DFT results

The 237Np Mössbauer spectrum of K4PbNp3O12 in Im-3m was studied in r²SCAN, where its Np Mössbauer isomer shift with respect to NpAl2 equals -58 mm/s.
The 237Np Mössbauer resonance in orthorhombic CsNpNbO6 in Imma, orthorhombic was studied in r²SCAN, where its Np Mössbauer isomer shift with respect to NpAl2 equals -63 mm/s.
Within r²SCAN, the 237Np Mössbauer resonance in orthorhombic Y2InNpO8 in Cmmm, orthorhombic is found to have a Np Mössbauer isomer shift with respect to NpAl2 of -82 mm/s, a Np quadrupole coupling constant of 64.82 mm/s, a main component V_zz of the EFG tensor at Np of 33.1 ×10²¹ V/m² and a η_Q(Np) of 0.86.
Within r²SCAN, the 237Np Mössbauer spectrum of Np2ClF6 in Immm is found to have a Np Mössbauer isomer shift with respect to NpAl2 of 16 mm/s.